{"compound": "CoRhPt6", "space_group": "P4/mmm, tetragonal", "method": "r²SCAN", "energy above the hull (EAH) [meV per atom]": 12, "energy of cohesion [eV atom⁻¹]": 5.60, "N(E_F) [per eV per atom]": 1.02, "γ_band [mJ/(mol K²)]": 19.28, "theoretical density [g/cm3]": 18.76, "formation energy per atom including spin-orbit coupling [eV atom⁻¹]": -0.065}
{"compound": "Cr2(PO4)3", "space_group": "R-3, rhombohedral", "method": "r2SCAN+U", "energy above the hull (EAH) [meV per atom]": 77, "N(E_F) [per eV per atom]": 0.26, "γ_band [mJ/(mol K²)]": 10.5, "theoretical density [g/cm3]": 3.09}
{"compound": "Ca5Au4Bi", "space_group": "P4/mmm, tetragonal", "method": "r²SCAN", "energy above the hull (EAH) [meV per atom]": 81, "energy of cohesion [eV atom⁻¹]": 3.46, "N(E_F) [per eV per atom]": 0.57, "γ_band [mJ/(mol K²)]": 13.4, "theoretical density [g/cm3]": 8.01, "formation energy per atom including spin-orbit coupling [eV atom⁻¹]": -0.823}
{"compound": "Ba8RhIr2", "space_group": "C2/m, monoclinic", "method": "r2SCAN+rVV10", "energy above the hull (EAH) [meV per atom]": 71, "energy of cohesion [eV atom⁻¹]": 3.66, "N(E_F) [per eV per atom]": 0.68, "γ_band [mJ/(mol K²)]": 17.7, "theoretical density [g/cm3]": 5.30, "formation energy per atom including spin-orbit coupling [eV atom⁻¹]": -0.110}
{"compound": "Ca2CuAlO5", "space_group": "Ima2, orthorhombic", "method": "r²SCAN", "energy above the hull (EAH) [meV per atom]": 45, "energy of cohesion [eV atom⁻¹]": 5.42, "N(E_F) [per eV per atom]": 0.03, "γ_band [mJ/(mol K²)]": 0.72, "theoretical density [g/cm3]": 3.98}
{"compound": "ZrV2Pd8", "space_group": "C2/m, monoclinic", "method": "r²SCAN", "energy above the hull (EAH) [meV per atom]": 56, "energy of cohesion [eV atom⁻¹]": 4.79, "N(E_F) [per eV per atom]": 0.70, "γ_band [mJ/(mol K²)]": 18.3, "theoretical density [g/cm3]": 10.36}
{"compound": "ZrTi4Cu", "space_group": "P4/mmm, tetragonal", "method": "r²SCAN", "energy above the hull (EAH) [meV per atom]": 57, "energy of cohesion [eV atom⁻¹]": 4.72, "N(E_F) [per eV per atom]": 0.87, "γ_band [mJ/(mol K²)]": 12.30, "theoretical density [g/cm3]": 5.56}
{"compound": "YIn3Te4", "space_group": "R-3m", "method": "r2SCAN+rVV10", "energy above the hull (EAH) [meV per atom]": 62, "energy of cohesion [eV atom⁻¹]": 3.53, "N(E_F) [per eV per atom]": 0.21, "γ_band [mJ/(mol K²)]": 3.92, "theoretical density [g/cm3]": 6.19, "formation energy per atom including spin-orbit coupling [eV atom⁻¹]": -0.732}
{"compound": "MgAu5In2", "space_group": "I4/mmm, tetragonal", "method": "r²SCAN", "energy above the hull (EAH) [meV per atom]": 109, "energy of cohesion [eV atom⁻¹]": 3.19, "N(E_F) [per eV per atom]": 0.28, "γ_band [mJ/(mol K²)]": 5.20, "theoretical density [g/cm3]": 13.8, "formation energy per atom including spin-orbit coupling [eV atom⁻¹]": -0.234}
{"compound": "Cr3FeCo4", "space_group": "I4/mmm, tetragonal", "method": "r²SCAN", "energy above the hull (EAH) [meV per atom]": 191, "energy of cohesion [eV atom⁻¹]": 4.12, "N(E_F) [per eV per atom]": 0.68, "γ_band [mJ/(mol K²)]": 12.88, "theoretical density [g/cm3]": 7.92}
{"compound": "Co3PtN", "space_group": "Pm-3m", "method": "r²SCAN", "energy above the hull (EAH) [meV per atom]": 58, "energy of cohesion [eV atom⁻¹]": 4.97, "N(E_F) [per eV per atom]": 0.86, "γ_band [mJ/(mol K²)]": 10.10, "theoretical density [g/cm3]": 11.76, "formation energy per atom including spin-orbit coupling [eV atom⁻¹]": -0.026}
{"compound": "MgTi2", "space_group": "I4/mmm", "method": "r²SCAN", "energy above the hull (EAH) [meV per atom]": 32, "energy of cohesion [eV atom⁻¹]": 3.66, "N(E_F) [per eV per atom]": 0.48, "γ_band [mJ/(mol K²)]": 3.39, "theoretical density [g/cm3]": 3.53}